Formula	Symmetry	Method	Remark	E_form [eV atom⁻¹]	observed
Heusler Co2NbAl	Fm-3m	r²SCAN	-	-0.5	-
rhombohedral CuAsSeTe	R-3m	PET-OMat-S+D3(BJ) (machine-learned potential)	-	0.0	-
CdI2-type tin diselenide	-	HSE06+D3(BJ)	-	-0.4	formation enthalpy = -124.7 kJ/mol (298 K)
Cs2HfF6	P-3m1	revTPSS	-	-3.4	-
orthorhombic Cs4Ge(P2Se6)2	Pca2_1	GGA-PBEsol	it relaxed far from the starting structure	-0.6	-
tetragonal Au2ZnGeSe4	I-4	HSE06	-	-0.3	-
orthorhombic In3Al7Sb10	C222	r²SCAN+rVV10	-	-0.2	-
rhombohedral RuCoGe2Si2	R-3m	SevenNet-l3i5 (machine-learned potential)	-	-0.3	-
Li6PO5Cl	F-43m	LDA	-	-2.5	-
CsBiGeS4	P21/c	r²SCAN+rVV10, corrected for spin-orbit coupling	-	-0.7	-
CaNi2Sb2	C2/m	r²SCAN-L	doubtful: it includes the strain energy of another functional's geometry	-0.5	-
Zr3NbAl2C2	P3m1	PET-OMat-S (machine-learned potential)	-	-0.7	-
orthorhombic In4AlPBi4	Imm2	SCAN+rVV10	doubtful: it includes the strain energy of another functional's geometry	-0.1	-
tetragonal Pt9AgIn2	P4/mmm	r²SCAN	-	-0.3	-
monoclinic Ga2O (gallium suboxide)	P2_1/c	r²SCAN	-	-1.1	Ga2O (phase not stated): formation enthalpy = -85 kcal/mol (298 K)
monoclinic Cd3O2S	Cc	r²SCAN	-	-1.0	-
Mg14CrVO16	Pmmm	r²SCAN+U	-	-2.9	-
trigonal HgMn3Se3Te	P3m1	AM05	not the ground state; doubtful: it includes the strain energy of another functional's geometry	-0.1	-
hexagonal WV2S4Se2	P-6m2	HSE06+D3(BJ)	doubtful: it includes the strain energy of another functional's geometry	-0.9	-
trigonal Pt2AgCu2In	P3m1	SevenNet-0 (machine-learned potential)	-	-0.1	-
monoclinic RbHgF4	C2/c	r²SCAN	-	-1.9	-
orthorhombic SrCdZn2In	Imm2	r²SCAN	-	-0.3	-
trigonal BaCaZn2In2	P-3m1	r²SCAN	-	-0.5	-
orthorhombic Ba3SrMg4Ag4	Amm2	GGA-PBEsol	-	-0.2	-
cubic PrMnNi4	F-43m	r²SCAN	-	-0.2	-
C16H12CuN8	C2/c	r²SCAN+rVV10	-	0.1	-
orthorhombic LiCaSb	Pnma	r²SCAN	-	-1.1	-
tetragonal RaCuSi2O6	I4/mmm	r²SCAN+U	-	-2.8	-
pyrochlore Gd2Mn2O7	-	r²SCAN	-	-2.9	-
antifluorite diberyllium boride	-	vdW-DF2	-	0.0	formation enthalpy = -16.7 kcal/mol (298 K)
cubic TaRuRhGa	F-43m	HSE06	-	-0.7	-
tetragonal Mg2NF	I4_1/amd	r²SCAN+rVV10	-	-2.1	-